{"formula": "FeLi2O3", "sg": "#12", "xc": "r²SCAN+U", "density [g/cm³]": 3.91, "energy above competing phases [meV/atom]": 36, "states at Fermi level [per eV per atom]": 0.10}
{"formula": "RbGdCl4", "sg": "P-1", "xc": "r2SCAN", "density [g/cm³]": 3.59, "energy above competing phases [meV/atom]": 16, "cohesive energy [eV/atom]": 4.19}
{"formula": "In2IrLa", "sg": "#63", "xc": "r2SCAN", "density [g/cm³]": 9.96, "cohesive energy [eV/atom]": 4.66, "states at Fermi level [per eV per atom]": 0.46}
{"formula": "Ba2CuO6U", "sg": "#139", "xc": "r²SCAN+U", "density [g/cm³]": 7.51, "energy above competing phases [meV/atom]": 23}